Simulation summary

Au4Sn3 (I4/mmm, #139)
functional: DFT-r2SCAN
average DOS within approximately ±0.2 eV of the Fermi level: 0.323 states/eV per atom

Y8Si3SeS4 (R-3m, #166)
functional: DFT-r2SCAN
ρλ product along the least favorable axis: 27.7 ×10⁻¹⁶ Ω m²

LaCeO2S (P3m1, #156)
functional: r2SCAN shifted to the HSE06 gap
n(0): 2.12
optical dielectric constant: 4.49
index of refraction at 589 nm: 2.21
birefringence in the long-wavelength limit: 0.005
Δn at 589 nm: 0.015
Abbe value: 9.7

Ca5Cu (C2/m, #12)
functional: DFT-r2SCAN
E_above_hull: 75 meV per atom
cohesive energy: 2.35 eV per atom
density ρ: 2.04 g/cm³

Cs3VF6 (R-3m, #166)
functional: r2SCAN+U
density-of-states mass of conduction electrons: 21 m₀
effective conduction band density of states (300 K): 2.5e+21 cm^-3
gap to the next-higher conduction band in the same spin channel: 1.62 eV
absolute energy difference between the majority- and minority-spin conduction band edges: 1.22 eV
mh* (DOS): 25 m₀
NV (300 K): 3.1e+21 cm^-3

Mn2Fe4Al3In3 (I4/mmm, #139)
functional: DFT-HSE06
remark: doubtful: it relaxed to a cell whose proportions differ from the given one's by over 8%
ΔEf: 0.03 eV per atom

CdGeAsP (I212121, #24)
functional: DFT-HSE06
largest eigenvalue of the κl tensor at 300 K (HSE06 + BTE): 9.75 W/(m·K)

Ta5VAu2 (P-4m2, #115)
functional: MACE-MPA-0 (machine-learned potential)
remark: without LO-TO splitting
ω_max(Γ): 129 cm⁻¹

La2ScVS6 (P21/c, #14)
functional: DFT-r2SCAN
remark: without LO-TO splitting
ω_max(Γ): 360 cm⁻¹

Y3GaN (R-3m)
functional: TM
average DOS within approximately ±0.4 eV of the Fermi level: 0.380 states/eV per atom

Rb3CuTe2(11-20) slab (R-3c, #167)
functional: r2SCAN+rVV10
surface energy per unit area: 0.23 J/m^2

ZnCoO2 (P3m1, #156)
functional: r2SCAN+U
shear modulus μ: 38 GPa
modulus of elasticity: 104 GPa

double perovskite barium calcium tungstate (Fm-3m, #225)
functional: DFT-HSE06
lowest zone-center optical phonon frequency (negative if imaginary): -85.85 cm⁻¹

MgCd3Te4 (P3m1, #156), -1% axial strain in the [1-100] direction
functional: DFT-PBEsol
atomic volume: 33.9 Å^3/atom

Ba2LaTaO6 (C2/m, #12)
functional: DFT-r2SCAN
dE_g/dP: 11.7 meV/GPa
theoretical slope of Eg versus the natural logarithm of volume: -1.53 eV
theoretical hydrostatic deformation potential of the lowest direct gap (dE/d ln V): -3.03 eV
modulus of hydrostatic compression: 131 GPa

Nb3InC (Cmcm, #63)
functional: DFT-r2SCAN
average interband ε₂ between 800 and 2500 nm: 36